Calculated properties

With r2SCAN+U, we obtain for rhombohedral Bi2CoAlO6 (space group R3) a formation energy of -1.77 eV/atom. Calculations on monoclinic BaZr2F10 (space group C2/c) with DFT-r2SCAN yield a formation energy of -4.11 eV/atom.